Computed values

HSE06 predicts that Nb₂S₂SeTe [#6] (lattice parameters set to Ti₂S₂SeTe values) has a calculated bandgap of 0.00 eV.